Calculations on electrons in Tl2PbZrSe4 (space group C2/c) with HSE06 with spin–orbit coupling yield a thermopower at room temperature for a doping level of 1e+18 cm⁻³ of -361 uV/K, a thermopower at room temperature for a doping level of 1e+19 cm⁻³ of -175 uV/K, a thermopower at room temperature for a doping level of 1e+20 cm⁻³ of -52 uV/K and a thermopower at room temperature for a doping level of 1e+21 cm⁻³ of -19 uV/K. With r²SCAN, we obtain for a neutral Fe vacancy in Co10FeB3 (space group #225) (Fe-rich) an energy of formation with atoms fixed at their unrelaxed positions of 2.12 eV and a change in total magnetic moment of -1.9 μB. Calculations on RbNiS2O6 (space group #148) with r2SCAN+U yield a Ni atomic magnetic moment μ(Ni) of 1.66 μB and an O atomic magnetic moment μ(O) of -0.06 μB. Calculations on double perovskite ReYBa2O6 with r²SCAN yield a plasma energy ħω_p of 1.85 eV, a √⟨v_F²⟩ of 2.20 ×10⁵ m/s, a product of resistivity and mean free path of 33.5 ×10⁻¹⁶ Ω m² and a degree of transport spin polarisation of 100 %. With r²SCAN, we obtain for Ag2MgSrGe (space group #44) a stiffness coefficient c44 of 24.1 GPa, a stiffness coefficient c55 of 20.2 GPa and a stiffness coefficient c66 of 16.7 GPa. Calculations on Zn22Zr (space group #227) with r²SCAN yield a principal component of the electric field gradient at the zirconium site of 0.00 ×10²¹ V/m². Calculations on electrons in CuBiCaS3 (space group #11) with r2SCAN with spin–orbit coupling (remark: The undoped crystal's own electrons and holes change the coefficient by 10 μV/K or more up to 10¹⁸ per cm³ at 600 K and up to 10¹⁹ at 900 K, and the second set's often at heavier doping and lower temperature too. Those values hang on the gap, and on giving electrons and holes the same relaxation time. r2SCAN usually makes a gap too narrow. HSE06 gives these bands a gap of 1.22 eV) yield a peak relaxation-time-normalized power factor at room temperature of 6.5 ×10¹⁰ W/(m K² s), a peak relaxation-time-normalized power factor at 600 K of 11 ×10¹⁰ W/(m K² s) and a peak relaxation-time-normalized power factor at 900 K of 15 ×10¹⁰ W/(m K² s). With r²SCAN, we obtain for Ag3Pd12Mg (space group #123) a principal component of the electric field gradient at the magnesium site of -0.09 ×10²¹ V/m², an asymmetry parameter η of the Mg EFG tensor of 0.00, an abs(CQ) for Mg of 0.451 MHz and a position of the highest-frequency peak in the magnesium NQR spectrum of 0.135 MHz. Calculations on ScNiZn2 (space group Cmcm) with r²SCAN yield a Sc 3d partial density of states at the Fermi level per eV per Sc atom of 0.86, a Ni 3d partial density of states at the Fermi level per eV per Ni atom of 0.41 and a Zn 3d partial density of states at the Fermi level per eV per Zn atom of 0.014. With r2SCAN+rVV10, we obtain for PaCuBi2S6 (space group #146) an E above hull of 79 meV/atom, a cohesive energy per atom of 4.28 eV atom⁻¹, a crystallographic density Dx of 5.98 g/cm3 and a spin-orbit-corrected formation energy per atom of -0.769 eV atom⁻¹. With HSE06 with spin–orbit coupling, we obtain for K3Ag3As2 (space group R-3m) a 900 K thermoelectric power (TEP) without doping of -600 uV/K. With r2SCAN+rVV10, we obtain for rock-salt KH(100) covered by fcc Ag(100) a shortest interfacial contact distance of 1.99 Å and an interfacial dipole shift of 3.75 eV. Calculations on VTa2O6 (space group #136) (temperature: 300) with r2SCAN+U yield a relative weight of four-phonon processes in the scattering of heat-conducting phonons at room temperature (r2SCAN+U Boltzmann transport) of 11.5 %, a phonon mean free path at 50% cumulative lattice thermal conductivity at room temperature (BTE, r2SCAN+U) of 42.6 nm and a Δκ_lat/κ_lat on full isotopic enrichment of every element (r2SCAN+U, 300 K) of 0.2 %. Calculations on holes in aragonite-type LaBO3 with r2SCAN with spin–orbit coupling yield a thermopower at room temperature for a doping level of 1e+18 cm⁻³ of 718 uV/K, a thermopower at room temperature for a doping level of 1e+19 cm⁻³ of 519 uV/K, a thermopower at room temperature for a doping level of 1e+20 cm⁻³ of 322 uV/K and a thermopower at room temperature for a doping level of 1e+21 cm⁻³ of 128 uV/K. With r²SCAN, we obtain for the (110) surface of pyrite-type SiAs2 (space group Pa-3) (ending in As over Si2As2) an E_surf of 0.7 J m⁻². Calculations on C11H10BrN3O (space group #2) with r2SCAN+rVV10 shifted to the HSE06 gap yield a refractive index in the long-wavelength limit of 1.81, an ε∞ of 3.27, an index of refraction at 589 nm of 1.86, a Δn (long-wavelength limit) of 0.447, a birefringence Δn at 589 nm of 0.511 and a Vd of 21. With r²SCAN, we obtain for Al5W (space group #182) a W 5d electron count per atom (filled states) of 5.5, a centre of gravity of the occupied W 5d states with respect to the Fermi energy of -2.37 eV, an Al 3p electron count per atom (filled states) of 2.1 and a centre of gravity of the occupied Al 3p states with respect to the Fermi energy of -4.55 eV. Calculations on SnBa4TeI2 (space group #10) with r2SCAN+rVV10 yield a ratio of absorption cross-section to particle volume for a small sphere suspended in water at wavelengths of 400 to 700 nm of 11 μm²/μm³ and a ratio of absorption cross-section to particle volume for a small sphere suspended in water at wavelengths of 700 to 1350 nm of 5.6 μm²/μm³. Calculations on C9H9N5O3 (space group #9) with r2SCAN+rVV10 yield a theoretical smallest direct gap of 2.45 eV. Calculations on the orthorhombic MoO3(100)/hexagonal PbI2(0001) [4H polytype] interface with r2SCAN+rVV10 with HSE06 band edges yield an Ev(MoO3) - Ev(PbI2) of -2.79 eV and an Ec(MoO3) - Ec(PbI2) of -1.79 eV. Calculations on Hf3O3N2 (space group #36) with r²SCAN yield a stiffness coefficient c11 of 319 GPa, a stiffness coefficient c12 of 158 GPa, a stiffness coefficient c13 of 126 GPa, a stiffness coefficient c22 of 346 GPa, a stiffness coefficient c23 of 104 GPa and a stiffness coefficient c33 of 306 GPa. With MGGAC, we obtain for K2CsI3 (space group #164) a theoretical energy gap of 5.4 eV. Calculations on TlSnCsCl6 (space group #149) with G0W0+BSE yield an EB of the lowest-lying direct exciton of 1.321 eV, a lowest dipole-allowed exciton energy of 2.631 eV and a n at 589 nm including e–h interaction of 1.831. Calculations on substitutional Mo on the vanadium site in sulvanite (VCu3S4) with r2SCAN with HSE06 band edges (remark: further charges may be stable) yield an unpaired electron count at charge +1 of 0.00 and an unpaired electron count at charge 0 of 1.